Simulation summary

r2SCAN+rVV10 gives C15H11CrNO3 (P-1) an average volume of nitrogen atoms by Bader partitioning of 15.5 Å³, an average volume of hydrogen atoms by Bader partitioning of 6.2 Å³, an average volume of chromium atoms by Bader partitioning of 9.0 Å³, an average volume of carbon atoms by Bader partitioning of 10.2 Å³ and an average volume of oxygen atoms by Bader partitioning of 19.6 Å³.
DFT (r2SCAN) gives Na15Pb4 (I-43d) an average volume of sodium atoms by Bader partitioning of 13.7 Å³ and an average volume of lead atoms by Bader partitioning of 92.4 Å³.
DFT (r2SCAN) predicts that tetragonal Ni5AuZn4 (P4/mmm, no. 123) has an average volume of nickel atoms by Bader partitioning of 11.7 Å³, an average volume of gold atoms by Bader partitioning of 17.4 Å³ and an average volume of zinc atoms by Bader partitioning of 11.1 Å³.
DFT (r2SCAN) predicts that monoclinic Y3Ir2Si4 (C2/m, no. 12) has an average volume of yttrium atoms by Bader partitioning of 15.2 Å³, an average volume of iridium atoms by Bader partitioning of 24.5 Å³ and an average volume of silicon atoms by Bader partitioning of 18.5 Å³.
r2SCAN+U predicts that monoclinic MnScO3 (P21/c, no. 14) has an average volume of manganese atoms by Bader partitioning of 7.9 Å³, an average volume of scandium atoms by Bader partitioning of 8.5 Å³ and an average volume of oxygen atoms by Bader partitioning of 12.1 Å³.
r2SCAN+rVV10 predicts that orthorhombic La2RhSe (Cmcm, no. 63) has an average volume of lanthanum atoms by Bader partitioning of 22.6 Å³, an average volume of rhodium atoms by Bader partitioning of 27.9 Å³ and an average volume of selenium atoms by Bader partitioning of 31.9 Å³.
DFT (r2SCAN) gives monoclinic Rb2WO4 (C2/m, no. 12) an average volume of rubidium atoms by Bader partitioning of 26.1 Å³, an average volume of tungsten atoms by Bader partitioning of 12.2 Å³ and an average volume of oxygen atoms by Bader partitioning of 19.4 Å³.
DFT (r2SCAN) predicts that Ca2RhVO6 (P21/c) has an average volume of calcium atoms by Bader partitioning of 11.0 Å³, an average volume of rhodium atoms by Bader partitioning of 11.2 Å³, an average volume of vanadium atoms by Bader partitioning of 6.2 Å³ and an average volume of oxygen atoms by Bader partitioning of 11.6 Å³.
DFT (r2SCAN) gives tetragonal Ta4Rh5In (P4/mmm, no. 123) an average volume of tantalum atoms by Bader partitioning of 13.8 Å³, an average volume of rhodium atoms by Bader partitioning of 17.5 Å³ and an average volume of indium atoms by Bader partitioning of 15.2 Å³.
r2SCAN+rVV10 gives triclinic C16H24CoN6O12 (P-1, no. 2) an average volume of nitrogen atoms by Bader partitioning of 12.3 Å³, an average volume of hydrogen atoms by Bader partitioning of 4.8 Å³, an average volume of cobalt atoms by Bader partitioning of 9.4 Å³, an average volume of carbon atoms by Bader partitioning of 7.4 Å³ and an average volume of oxygen atoms by Bader partitioning of 16.6 Å³.
DFT (r2SCAN) gives orthorhombic BaAg3Sn (Imma, no. 74) an average volume of barium atoms by Bader partitioning of 30.6 Å³, an average volume of silver atoms by Bader partitioning of 24.8 Å³ and an average volume of tin atoms by Bader partitioning of 31.8 Å³.
r2SCAN+rVV10 gives tetragonal SnSb (I4mm, no. 107) an average volume of tin atoms by Bader partitioning of 26.8 Å³ and an average volume of antimony atoms by Bader partitioning of 32.8 Å³.
DFT (r2SCAN) predicts that orthorhombic CaSe2O5 (Pbcn, no. 60) has an average volume of calcium atoms by Bader partitioning of 12.2 Å³, an average volume of selenium atoms by Bader partitioning of 16.2 Å³ and an average volume of oxygen atoms by Bader partitioning of 17.2 Å³.
DFT (r2SCAN) predicts that CaCu2Sn2 (C2/m) has an average volume of calcium atoms by Bader partitioning of 15.1 Å³, an average volume of copper atoms by Bader partitioning of 17.2 Å³ and an average volume of tin atoms by Bader partitioning of 28.0 Å³.
DFT (r2SCAN) gives tetragonal La2Rh4GeAs3 (P-4m2, no. 115) an average volume of lanthanum atoms by Bader partitioning of 20.7 Å³, an average volume of rhodium atoms by Bader partitioning of 18.6 Å³, an average volume of germanium atoms by Bader partitioning of 15.6 Å³ and an average volume of arsenic atoms by Bader partitioning of 18.1 Å³.
DFT (r2SCAN) gives rhombohedral Sr2MgAg16 (R3m, no. 160) an average volume of strontium atoms by Bader partitioning of 20.0 Å³, an average volume of magnesium atoms by Bader partitioning of 7.7 Å³ and an average volume of silver atoms by Bader partitioning of 20.9 Å³.